1. InVO4 [Cmcm]: r2SCAN a-axis lattice thermal conductivity at 300 K (r2SCAN, phonon BTE) 14.90 W/m-K, r2SCAN lattice thermal conductivity κ_L in the b direction at 300 K from the phonon Boltzmann equation 9.27 W/m-K, lattice thermal conductivity along [001] at 300 K obtained by solving the BTE with r2SCAN force constants 11.43 W/m-K, κ-weighted median phonon MFP (r2SCAN, BTE, 300 K) 80.2 nm, r2SCAN-BTE orientationally averaged lattice thermal conductivity at 300 K in the isotopically pure limit 11.88 W/m-K, 4-phonon to total scattering rate ratio for heat-carrying modes (phonon BTE, r2SCAN, 300 K) 6.6 %
2. F-43m AlAs(111)A on F-43m GaP(111)B, fit 3: r²SCAN+rVV10 (remark: not checked against measurements) valence-band edge of AlAs above that of GaP 0.05 eV, conduction-band edge of AlAs above that of GaP -0.05 eV
3. SrCuAs [P63/mmc], holes: r²SCAN+SOC (remark: The undoped crystal's own electrons and holes change the coefficient by 10 μV/K or more up to 10¹⁹ per cm³ at 300 K, up to 10¹⁹ at 600 K and up to 10²⁰ at 900 K, and the second set's often at heavier doping and lower temperature too. Those values hang on the gap, and on giving electrons and holes the same relaxation time. r2SCAN usually makes a gap too narrow. HSE06 gives these bands a gap of 0.49 eV) Seebeck coefficient (1e+18 cm⁻³ doping, 600 K) 61 μV K⁻¹, Seebeck coefficient (1e+19 cm⁻³ doping, 600 K) 89 μV K⁻¹, Seebeck coefficient (1e+20 cm⁻³ doping, 600 K) 114 μV K⁻¹
4. ZnTe [P6₃mc], interstitial Te: r²SCAN+rVV10 with HSE06 band edges zero-phonon line for hole capture in charge state -2 1.82 eV, Franck–Condon shift for hole capture at charge -2 0.58 eV, emission maximum assuming radiative hole capture by a center of charge -2 1.24 eV, FWHM at 300 K of the luminescence from hole capture by a centre of charge -2 0.41 eV
5. Sc₂Ru₃Si₅ [Ibam]: r2SCAN partial DOS of Sc 3d states at E_F per eV and Sc atom 0.16, partial DOS of Ru 4d states at E_F per eV and Ru atom 0.18, partial DOS of Si 3p states at E_F per eV and Si atom 0.078
6. CaIn5Ga [P4/mmm]: r2SCAN bulk elastic modulus 43 GPa
7. Cs2RuCl6 [Fm-3m]: r²SCAN+rVV10 mean Bader effective charge Q_B of Cs 0.87 e, mean Bader effective charge Q_B of Ru 1.43 e, mean Bader effective charge Q_B of Cl -0.53 e
8. MgTi₂In₄ [I4/mmm]: r2SCAN partial DOS of Ti 3d states at E_F per eV and Ti atom 0.74, partial DOS of In 5s states at E_F per eV and In atom 0.031, partial DOS of In 5p states at E_F per eV and In atom 0.17
9. ordered Na₁.₅Li₀.₅HfS₃ [C2/m], Sb dopant on a Hf site: r²SCAN, against HSE06's band edges acceptor level above the VBM 1.31 eV, depth of the defect's deepest level from the nearer band edge 1.31 eV
10. Ba₂MgGa₃Sn₄ [P4̄m2]: r2SCAN elastic stiffness C11 67.6 GPa, elastic stiffness C12 42.2 GPa, elastic stiffness C13 27.8 GPa, elastic stiffness C33 69.6 GPa, elastic stiffness C44 28.5 GPa, elastic stiffness C66 15.8 GPa
11. K2ReOCl5 [Pnma]: HSE06 theoretical band gap E_g 2.3 eV
12. CaSn₂Se₃ [Immm]: SG4 (remark: doubtful) orientationally averaged electronic relative permittivity ε_r,∞ 18.39, direction-averaged n(0) 4.288
13. P42/nmc HfO2(001) on I-42d SiO2(110): r²SCAN+rVV10 shortest film–substrate distance 1.65 Å
14. CuScHfS4 [Imma], holes: HSE06+SOC Seebeck coefficient (1e+18 cm⁻³ doping, 300 K) 484 μV K⁻¹, Seebeck coefficient (1e+19 cm⁻³ doping, 300 K) 296 μV K⁻¹, Seebeck coefficient (1e+20 cm⁻³ doping, 300 K) 149 μV K⁻¹, Seebeck coefficient (1e+21 cm⁻³ doping, 300 K) 45 μV K⁻¹
15. ordered Cd₀.₅Zn₀.₅Sb₀.₅As₀.₅ [Pca2₁]: AMSET without the carriers' screening of phonons (r²SCAN's bands fitted to HSE06's, with spin-orbit coupling) μ_p at 600 K from AMSET 129 cm²/Vs, maximum p-type power factor at 600 K from AMSET 24.9 μW/(cm K²), Seebeck coefficient calculated with AMSET at 600 K and a hole concentration of 10¹⁹ cm⁻³ 271 μV K⁻¹, dimensionless figure of merit at 600 K, optimized over hole concentration, for an assumed phonon thermal conductivity 0.66, second-best-axis μ_p at 600 K computed with AMSET 142 cm²/Vs, polar optical phonon scattering rate of holes in the pure crystal at 600 K 41.2 per ps
16. ZrSnF₆ [P2/c], electrons as charge carriers: HSE06+SOC (PF/τ)_max (300 K) 11 ×10¹⁰ W/(m K² s), (PF/τ)_max (600 K) 25 ×10¹⁰ W/(m K² s), (PF/τ)_max (900 K) 33 ×10¹⁰ W/(m K² s)
17. LaGaAl3 [I4mm]: r2SCAN mean Bader effective charge Q_B of La 1.34 e, mean Bader effective charge Q_B of Ga -1.99 e, mean Bader effective charge Q_B of Al 0.21 e
18. RbLiPbCl₆ [P312]: r²SCAN+SOC E_g (r2SCAN+SOC) 2.11 eV
19. Y₂InAl₂ [Cmmm]: r2SCAN (ρλ)_max (worst transport axis) 23.9 ×10⁻¹⁶ Ω m²
20. ordered W₀.₂₅Mo₀.₇₅Te₁.₅Se₀.₅ [P3m1]: r²SCAN+rVV10 D(E_F) with spin-orbit interaction 0.014 per eV per atom
21. Sc3CoAg2 [Cmmm]: r2SCAN mean Bader atomic volume of scandium 11.7 Å³, mean Bader atomic volume of cobalt 23.0 Å³, mean Bader atomic volume of silver 26.5 Å³
22. InGaZnO4 [P2/m], N on O's site next to interstitial H, an ordered alloy: r2SCAN (remark: N_O–H_i(+5) may not be converged; N_O(+4) may not be converged) binding energy of the complex ((N_O–Hᵢ)[+5] formed from N_O[+4] + Hᵢ[+1], positive means attraction) -1.53 eV
23. Cs₂CuVSe₄ [Fddd]: r²SCAN+rVV10 DOS effective mass m_d* of the conduction band 3.5 mₑ, effective conduction band density of states (300 K) 1.7e+20 cm⁻³, energy of the next conduction band above the lowest one 0.00 eV, hole eff. mass 1.9 mₑ, m*_DOS,h 5.6 mₑ, effective density of states at the valence band edge at 300 K 3.3e+20 cm⁻³
24. NbPt4Se8Te2 [P3m1]: PBEsol+DMFT largest long-lived d-shell local moment in the paramagnetic state 0.287 Bohr magnetons, highest instantaneous on-site magnetic moment of the d electrons 1.769 Bohr magnetons, m*/m_band 1.127